First-principles data

## CsLaCdBr6 (P-31c, trigonal)
r2SCAN+rVV10 results
quadrupole coupling size (Br): 80.6 MHz
highest NQR line (Br): 44.8 MHz

## C18H14N2O4Zn (C2/c, monoclinic)
r2SCAN+rVV10 results
quadrupole coupling size (Zn): 9.09 MHz
highest NQR line (Zn): 2.72 MHz

## LiCuO2 (C2/m, monoclinic)
r2SCAN meta-GGA results
quadrupole coupling size (Cu): 75.3 MHz
highest NQR line (Cu): 37.8 MHz
field gradient Vzz (O): -11.4 ×10²¹ V/m²
field gradient's asymmetry (O): 0.08
quadrupole coupling size (O): 7.08 MHz
highest NQR line (O): 2.12 MHz

## Ca2Pt2Zn (C2/c, monoclinic)
r2SCAN meta-GGA results
quadrupole coupling size (Zn): 23.3 MHz
highest NQR line (Zn): 6.80 MHz

## Cs2MgPd3F12 (R-3m)
r2SCAN meta-GGA results
quadrupole coupling size (Mg): 5.08 MHz
highest NQR line (Mg): 1.51 MHz

## ordered Cs0.5Rb0.5VCl4 (R-3, rhombohedral)
r2SCAN+U+rVV10 results
quadrupole coupling size (Rb): 2.50 MHz
highest NQR line (Rb): 1.25 MHz
field gradient Vzz (V): 0.177 ×10²¹ V/m²
field gradient's asymmetry (V): 0.00
quadrupole coupling size (V): 0.223 MHz
highest NQR line (V): 0.048 MHz

## Cs2MgHF3 (Immm, orthorhombic)
r2SCAN meta-GGA results
quadrupole coupling size (Mg): 9.05 MHz
highest NQR line (Mg): 2.66 MHz
field gradient Vzz (H): 0.34 ×10²¹ V/m²
field gradient's asymmetry (H): 0.04
quadrupole coupling size (H): 0.024 MHz
highest NQR line (H): 0.018 MHz

## Chevrel-phase BiMo6Se8
r2SCAN meta-GGA results
quadrupole coupling size (Mo): 1.49 MHz
highest NQR line (Mo): 0.404 MHz

## TaPtCu (Imm2, orthorhombic)
r2SCAN meta-GGA results
quadrupole coupling size (Ta): 132 MHz
highest NQR line (Ta): 25.7 MHz
field gradient Vzz (Cu): 1.13 ×10²¹ V/m²
field gradient's asymmetry (Cu): 0.63

## HfV(PO4)3 (R3c, rhombohedral)
r2SCAN meta-GGA results
quadrupole coupling size (V): 0.197 MHz
highest NQR line (V): 0.042 MHz
field gradient Vzz (P): 2.36 ×10²¹ V/m²
field gradient's asymmetry (P): 0.85

## LaRuGa6 (P4/mmm, tetragonal)
r2SCAN meta-GGA results
quadrupole coupling size (Ru): 22.6 MHz
highest NQR line (Ru): 6.79 MHz

## CsRbSiO3 (C2/m, monoclinic)
r2SCAN meta-GGA results
quadrupole coupling size (Rb): 13.1 MHz
highest NQR line (Rb): 6.96 MHz
field gradient Vzz (Si): 5.39 ×10²¹ V/m²
field gradient's asymmetry (Si): 0.85